Simulation summary

When an interstitial Fe atom in Al8Ge [I4/mmm, no. 139] is calculated with r2SCAN, the relaxation volume of one Fe interstitial is 18.0 Å3 and the net cell magnetic moment change ΔM for one added Fe atom is 0.00 μ_B.